DFT results

PET-OMAD-S (machine-learned potential) gives Pb₂AuPt₅La₈ (space group Fmm2, No. 42) a volume of the conventional unit cell (64 atoms) of 1712 Å³ and a volume per atom of 26.75 Å³. HSE06 gives YO₂ (space group Amm2, No. 38) a volume of the conventional unit cell of 152.4 Å³ and a number of atoms in the cell of 12. PBEsol predicts that CuCsCl₃ (space group C222₁, No. 20) has a volume of the conventional unit cell (40 atoms) of 1030 Å³ and a volume per atom of 25.75 Å³. PBE predicts that MnRuO₄ (space group Cmmm, No. 65) (remark: doubtful) has a volume of the conventional unit cell (Z = 2) of 121.3 Å³. HSE06 gives GaTi₄C₂P (space group P6̄m2, No. 187) a volume of the conventional unit cell (8 atoms) of 103.6 Å³. PET-OMat-S (machine-learned potential) gives GaInPAs (space group P3m1, No. 156) a volume of the conventional unit cell of 100.8 Å³ and a number of formula units Z of 1. PET-OMat-S (machine-learned potential) predicts that IrNi2MgB (space group P4/mmm) has a volume of the conventional unit cell of 61.60 Å³ and a number of formula units Z of 1. PBEsol predicts that ZrSi₃C₂Ge₂ (space group Pmm2, No. 25) has a volume of the conventional unit cell of 127.4 Å³ and a number of formula units Z of 1.